Calculated properties

r²SCAN predicts that YCo$_4$Ni in P6/mmm has a unit cell volume (12 atoms) of 164.4 Å³.